Crystal, Symmetry, Method, Electron density of states mass [m_e], Effective density of conduction states at 300 K [per cm³], Distance to the next conduction band [eV], Hole mass [m_e], Hole density of states mass [m_e], Effective density of valence states at 300 K [per cm³]
BaPb2BrF5, P4/nmm, DFT (r2SCAN), 0.51, 9e+18, 0.90, 2.2, 4.7, 2.6e+20